Li2EuGeS4 (I-42m) by Boltzmann equation in r²SCAN (remark: without scattering by spins) -> ratio of the best direction's lattice thermal conductivity to the worst's at 300 K by the Boltzmann equation in r2SCAN 1.10, lattice thermal conductivity in its worst direction at 300 K by the Boltzmann equation in r2SCAN 2.31 W/(m K), mean lattice thermal conductivity at 300 K by the Boltzmann equation in r2SCAN 2.46 W/(m K)
monoclinic GaAl2P3 (No. 9) by Boltzmann equation in r²SCAN -> ratio of the best direction's lattice thermal conductivity to the worst's at 300 K by the Boltzmann equation in r2SCAN 1.13, lattice thermal conductivity in its worst direction at 300 K by the Boltzmann equation in r2SCAN 35.36 W/(m K), mean width of the phonons, as a share of their frequency, at 300 K by the Boltzmann equation in r2SCAN 0.40 %, mean lattice thermal conductivity at 300 K by the Boltzmann equation in r2SCAN 37.82 W/(m K), mean lattice thermal conductivity in r2SCAN at 300 K in grains of 20 nm 5.39 W/(m K)
goethite (FeO(OH)) (Pnma) by Boltzmann equation in r²SCAN+rVV10 (remark: without scattering by spins) -> ratio of the best direction's lattice thermal conductivity to the worst's at 300 K by the Boltzmann equation in r2SCAN 1.94, lattice thermal conductivity in r2SCAN with dispersion forces at 300 K in the worst direction 9.55 W/(m K), mean lattice thermal conductivity at 300 K by the Boltzmann equation in r2SCAN 12.90 W/(m K); vs lab value: thermal conductivity 2.91 W/(m K) (goethite, polycrystal, 298 K)
monoclinic TiSn9O20 (No. 12) by Boltzmann equation in r²SCAN -> ratio of the best direction's lattice thermal conductivity to the worst's at 300 K by the Boltzmann equation in r2SCAN 1.40, lattice thermal conductivity in its worst direction at 300 K by the Boltzmann equation in r2SCAN 20.04 W/(m K), mean width of the phonons, as a share of their frequency, at 300 K by the Boltzmann equation in r2SCAN 0.97 %, mean lattice thermal conductivity in r2SCAN at 300 K 23.9 W/(m K)